First-principles data

[r2SCAN+rVV10] GaOBr [Pmmn]: net magnetic moment = 0.00 μB/formula unit
[r2SCAN+rVV10] BaSrPdAl [R3m]: net moment per formula unit = 0.59 μB
[r²SCAN] perovskite KZnF3 [Pm-3m]: net magnetic moment = 0.00 μB per formula unit
[r²SCAN] Ce2Li6N6U [No. 162]: total magnetic moment = 0.00 μB per formula unit
[r²SCAN] monoclinic Cr3Te4: total magnetic moment = 10.00 μB per formula unit
[r2SCAN+rVV10] CClN [No. 59]: net magnetic moment = 0.00 μB per formula unit
[r²SCAN] Ge8RuY4 [No. 2]: magnetic moment per formula unit = 0.00 μB
[r²SCAN] Cu3W [No. 4]: total spin moment = 0.00 μB/formula unit
[HSE06] N12P5Sr9 [No. 12]: magnetic moment = 0.00 μB per formula unit
[r²SCAN] CaMg3Nb5 [No. 51]: total magnetic moment = 0.00 μB per formula unit
[PBE] LiMn3Fe3P4 [P-6m2]: net moment per formula unit = 8.34 μB
[rev-vdW-DF2] AgBr2Cl6Cu3 [No. 8] (remark: another spin order may be lower): magnetic moment per formula unit = 2.40 μB
[MS1] Cr3Ru [No. 63] (remark: doubtful; another spin order may be lower): net magnetic moment = 1.73 μB per formula unit
[revTPSS] ReTa2W [No. 225]: total magnetic moment = 0.00 μB/formula unit
[PBEsol] O8Ti3W [No. 71] (remark: another spin order may be lower): net magnetic moment = 0.51 μB/formula unit
[PBE] BNb3Si3Ta2 [No. 193]: magnetic moment = 0.00 μB per formula unit